Computed values

1. SrSnV2O8 (P-3m1): DFT-r2SCAN shear modulus 27.9 GPa, Young's modulus 75.0 GPa, Poisson ratio 0.34, density 3.93 g/cm³, hydrostatic bulk modulus 77.1 GPa, universal anisotropy index 1.7
2. BaCu4Se3 (Cmcm), +3% biaxial (100) strain at constant perpendicular cell length: DFT-r2SCAN mean in-plane stress, positive in tension 2.549 GPa
3. C8H14F3PS (P-1): r2SCAN+rVV10 shifted to the HSE06 gap onset of direct absorption at 1 per μm 5.28 eV, computed onset above band gap 0.04 eV, onset of direct absorption at 10 per μm 5.46 eV, direct absorption at 589 nm 0.00 per μm, efficiency of an ideal solar cell 0.5 μm thick by direct absorption 0.0 %
4. CaSn2S3 (I4/mmm), under uniaxial strain of +1.5% in the [100] direction: MN15 energy relative to the unstrained cell 1.455 meV/atom, uniaxial stress, positive in tension 1.043 GPa
5. LaHCl2 (P63/mmc): r2SCAN+rVV10 electron mass (in the ab plane) 2.8 m_e, electron mass (along c) 9.2 m_e
6. La3Si2O8Cl (C2/c): DFT-r2SCAN vibrational free energy (50 K) 71 meV/atom, vibrational free energy (100 K) 69 meV/atom, vibrational free energy (200 K) 58 meV/atom, vibrational free energy (298 K) 39 meV/atom, vibrational free energy (600 K) -53 meV/atom, vibrational free energy (1000 K) -228 meV/atom
7. Pt4Si (P4/nmm): PBEsol with spin–orbit coupling plasma energy 4.7 eV, root mean square Fermi speed 0.56 ×10⁶ m/s, coupling weighted logarithmic mean phonon energy 12 meV, coupling weighted root mean square phonon energy 16 meV, lambda times mean square phonon energy 57 meV², phonon energy below which half of lambda lies 12 meV
8. Pd4Te (P-421c): DFT-r2SCAN mean Bader charge (Pd) -0.12 e, mean Bader charge (Te) 0.47 e
9. Rb2MgHgF6 (Fm-3m): PET-MAD-S 1.6 (machine-learned potential) lowest optical phonon at the zone centre (negative if imaginary) 61.67 cm⁻¹
10. (InxGa1−x)2O3 (x = 0.104) (R-3c), statistically disordered mixed crystal: DFT-r2SCAN mean nearest neighbour distances (In–O) 2.14 Å, mean nearest neighbour distances (Ga–O) 2.01 Å
11. Zr4GaSiC2 (P-6m2): DFT-r2SCAN density 6.080 g/cm³, mean distance to the nearest neighbour 2.456 Å, lattice constant a 3.333 Å, lattice constant c 13.82 Å, mean distance from the Si site to its 12 nearest neighbours 3.092 Å
12. PtScF6 (P-1): DFT-r2SCAN formation energy -2.74 eV/atom
13. Ta8Ru3Cu5 (P4mm): DFT-r2SCAN bulk modulus 222 GPa
14. PrDyYb2S6 (P21/m): r2SCAN+rVV10 nearest neighbours (Yb–S) 2.63 Å, nearest neighbours (Dy–S) 2.68 Å, nearest neighbours (Pr–S) 2.92 Å
15. CuBSe2 (C2/m), mobile holes (h⁺): r2SCAN with spin–orbit coupling (remark: The undoped crystal's own electrons and holes change the coefficient by 10 μV/K or more up to 10²¹ per cm³ at 300 K, up to 10²¹ at 600 K and up to 10²¹ at 900 K, and the second set's often at heavier doping and lower temperature too. Those values hang on the overlap, and on giving electrons and holes the same relaxation time. r2SCAN can close a real gap) Seebeck coefficient at 900 K (doping 1e+18 per cm³) 13 μV/K, Seebeck coefficient at 900 K (doping 1e+19 per cm³) 13 μV/K, Seebeck coefficient at 900 K (doping 1e+20 per cm³) 15 μV/K, Seebeck coefficient at 900 K (doping 1e+21 per cm³) 25 μV/K
16. Y3O4Br (Cmcm), Br on the O site (Br_{O}), Wyckoff position 4c at (0, 0.57, 0.25): r2SCAN with HSE06 band edges (remark: further charges may be stable) zero phonon line (hole capture at charge 0) 4.82 eV, relaxation energy (hole capture at charge 0) 1.28 eV, mean phonon energy (hole capture at charge 0) 33 meV, lower bound on the Huang Rhys factor (hole capture at charge 0) 38.7, classical barrier to nonradiative capture (hole capture at charge 0) 2.44 eV, emission peak if radiative (hole capture at charge 0) 3.54 eV
17. RbLi2H3 (I4/mmm): DFT-r2SCAN quadrupole coupling size (Li) 0.041 MHz, highest NQR line (Li) 0.020 MHz
18. kesterite Cu2ZnGeS4 (I-4): r2SCAN0 formation energy -0.67 eV/atom
19. CsSb(PO4)2 (P-3), Si substitutional on Sb (Si_{Sb}), Δμ at the growth limit of lowest defect ΔH_f: r2SCAN with HSE06 band edges (remark: further charges may be stable) formation energy with Fermi level in mid gap 0.83 eV
20. a-Al2O3-MgO-SiO2 (27.7 mol% SiO2 and 25.8 mol% Al2O3, balance MgO): a learned potential density 2.745 g/cm³, number density 81.749 atoms/nm³, mean coordination of the cations 4.389
21. Mg2Ag5 (C2/c): DFT-r2SCAN permittivity at 633 nm (ε1) -22, permittivity at 633 nm (ε2) 5.1
22. HfZr2Pd (Cmcm): DFT-r2SCAN formation energy -0.34 eV/atom
23. Zr3SiC2 (P63/mmc): DFT-r2SCAN resistivity times mean free path along worst axis 17.6 ×10⁻¹⁶ Ω m²
24. KPuTeSe (R3m): r2SCAN+rVV10 energy above hull 11 meV/atom, cohesive energy 4.09 eV/atom, density 6.13 g/cm³, formation energy with spin-orbit coupling -1.613 eV/atom
25. CrPS3Te (C2/m): DFT (LDA) magnetic moment 0.50 μB/atom
26. Ca3IrIn (Fmmm): DFT-r2SCAN bulk modulus 45 GPa
27. CsRbAu2Se2 (Amm2): r2SCAN+rVV10 field gradient Vzz (Cs) -11.2 ×10²¹ V/m², field gradient's asymmetry (Cs) 0.74, quadrupole coupling size (Cs) 0.931 MHz, highest NQR line (Cs) 0.188 MHz, field gradient Vzz (Rb) -5.06 ×10²¹ V/m², field gradient's asymmetry (Rb) 0.55
28. Ca2Zn2As3 (C2/m), mobile holes (h⁺): HSE06 with spin–orbit coupling Seebeck coefficient at 300 K (doping 1e+18 per cm³) 488 μV/K, Seebeck coefficient at 300 K (doping 1e+19 per cm³) 291 μV/K, Seebeck coefficient at 300 K (doping 1e+20 per cm³) 106 μV/K, Seebeck coefficient at 300 K (doping 1e+21 per cm³) 12 μV/K
29. Rb2SrSnTe4(001) surface (I-42m), 8.0 Å thick: SevenNet-0 (machine-learned potential) surface energy 0.27 J/m2
30. PtCu3 (Cmmm): DFT-PBEsol density of states within about 0.2 eV of the Fermi level 0.356 states/eV per atom, mean Fermi velocity 6.608 10⁵ m/s, Drude plasma energy (mean over directions) 6.286 eV, resistivity times mean free path, ρλ (mean over directions) 9.648 10⁻¹⁶ Ω m²
31. Y(SeO3)Br (Pnma): DFT-r2SCAN energy above hull 0.0 meV/atom, cohesive energy 4.87 eV/atom, density 4.21 g/cm³
32. rhombohedral SnSb2Te4(0001)/cubic Si(111) interface: r2SCAN+rVV10 shortest distance across 2.68 Å